First-principles data

Crystal; Space group; Functional; Result
PtAg5Zn6; Immm; r²SCAN; "shear modulus μ 28.0 GPa; elastic modulus 77.7 GPa; Poisson's ratio σ 0.39; ρ 10.2 g/cm^3; K 113 GPa; universal anisotropy index A^U 8.5"
CaSc2Zn9; R-3m; r²SCAN; "shear modulus μ 51.8 GPa; elastic modulus 128 GPa; Poisson's ratio σ 0.24; ρ 5.94 g/cm^3; K 82.3 GPa; universal anisotropy index A^U 0.03"
monoclinic La3RhC4; C2/m, #12; r²SCAN; "shear modulus μ 30.6 GPa; elastic modulus 83.1 GPa; Poisson's ratio σ 0.36; ρ 6.60 g/cm^3; K 95.4 GPa; universal anisotropy index A^U 7.3"
tetragonal Ca4La2As3O2; I4/mmm, #139; r²SCAN; "shear modulus μ 42.0 GPa; elastic modulus 105 GPa; Poisson's ratio σ 0.25; ρ 4.54 g/cm^3; K 68.8 GPa; universal anisotropy index A^U 0.43"
trigonal TaMn3; P3m1, #156; r²SCAN; "shear modulus μ 103 GPa; elastic modulus 234 GPa"
hexagonal Sc2Zr2Mn3Fe3Ru2; P-6m2, #187; r²SCAN; "shear modulus μ 65 GPa; elastic modulus 163 GPa"
orthorhombic Gd3FeO6; Cmc2_1, #36; r2SCAN+U; "shear modulus μ 60.4 GPa; elastic modulus 159 GPa; Poisson's ratio σ 0.31; ρ 7.45 g/cm^3; K 142 GPa; universal anisotropy index A^U 0.38"
tetragonal tantalum tetratelluride; P4/ncc, #130; r2SCAN+rVV10; "shear modulus μ 26.0 GPa; elastic modulus 64.9 GPa; Poisson's ratio σ 0.25; ρ 7.76 g/cm^3; K 42.8 GPa; universal anisotropy index A^U 1.2"
tetragonal NiAuGa4; P4/mmm, #123; r²SCAN; "shear modulus μ 36.9 GPa; elastic modulus 99.4 GPa; Poisson's ratio σ 0.35; ρ 8.86 g/cm^3; K 107 GPa; universal anisotropy index A^U 0.32"
cubic MgCuAgIn; F-43m, #216; r²SCAN; "shear modulus μ 31.6 GPa; elastic modulus 84.4 GPa; Poisson's ratio σ 0.34; ρ 7.48 g/cm^3; K 86.4 GPa; universal anisotropy index A^U 4.2"
monoclinic Cs2RuH8; C2/c, #15; r²SCAN; "shear modulus μ 6 GPa; elastic modulus 16 GPa"
Ca3IrSn3; C2/m; r²SCAN; "shear modulus μ 28.3 GPa; elastic modulus 72.4 GPa; Poisson's ratio σ 0.28; ρ 5.94 g/cm^3; K 54.7 GPa; universal anisotropy index A^U 0.25"
monoclinic Zn3TeSe2; Cc, #9; r2SCAN+rVV10; "shear modulus μ 28 GPa; elastic modulus 73 GPa"
monoclinic Sr3Zn2Ga4; C2/m, #12; r²SCAN; "shear modulus μ 20.0 GPa; elastic modulus 51.6 GPa; Poisson's ratio σ 0.29; ρ 4.86 g/cm^3; K 35.7 GPa; universal anisotropy index A^U 5.1"
hexagonal Ge2TaNbS4; P-6m2, #187; r²SCAN; "shear modulus μ 39.3 GPa; elastic modulus 101 GPa; Poisson's ratio σ 0.28; ρ 5.80 g/cm^3; K 76.9 GPa; universal anisotropy index A^U 2.6"
Sr2AuIn2; C2/m; r²SCAN; "shear modulus μ 15.3 GPa; elastic modulus 41.0 GPa; Poisson's ratio σ 0.34; ρ 6.60 g/cm^3; K 41.1 GPa; universal anisotropy index A^U 0.74"
tetragonal BaCrRuP2; I-4m2, #119; r²SCAN; "shear modulus μ 44.8 GPa; elastic modulus 114 GPa; Poisson's ratio σ 0.27; ρ 5.83 g/cm^3; K 80.7 GPa; universal anisotropy index A^U 0.54"
LaNi4Ga; Cmmm; r²SCAN; "shear modulus μ 58.8 GPa; elastic modulus 155 GPa; Poisson's ratio σ 0.31; ρ 8.43 g/cm^3; K 138 GPa; universal anisotropy index A^U 0.38"
orthorhombic Sr2AuGe2Si; Fmmm, #69; r²SCAN; "shear modulus μ 45.6 GPa; elastic modulus 110 GPa; Poisson's ratio σ 0.21; ρ 6.16 g/cm^3; K 59.7 GPa; universal anisotropy index A^U 0.59"
cubic Re3Ni; Pm-3m, #221; GGA-PBEsol; "shear modulus μ 170 GPa; elastic modulus 440 GPa"
hexagonal LaCoP; P6_3/mmc, #194; r²SCAN; "shear modulus μ 46.0 GPa; elastic modulus 121 GPa; Poisson's ratio σ 0.31; ρ 6.63 g/cm^3; K 107 GPa; universal anisotropy index A^U 0.08"
Mg4GaGe3; Pmm2; r²SCAN; "shear modulus μ 21.0 GPa; elastic modulus 56.4 GPa; Poisson's ratio σ 0.34; ρ 4.05 g/cm^3; K 59.4 GPa; universal anisotropy index A^U 1.4"
triclinic C30H22Cl4CuN8O4; P-1, #2; r2SCAN+rVV10; "shear modulus μ 7.8 GPa; elastic modulus 19.9 GPa; Poisson's ratio σ 0.27; ρ 1.76 g/cm^3; K 12.5 GPa; universal anisotropy index A^U 4.4"
tetragonal Sr2IrPd3Ge4; P-4m2, #115; r²SCAN; "shear modulus μ 33.3 GPa; elastic modulus 89.8 GPa; Poisson's ratio σ 0.35; ρ 8.35 g/cm^3; K 97.0 GPa; universal anisotropy index A^U 1.2"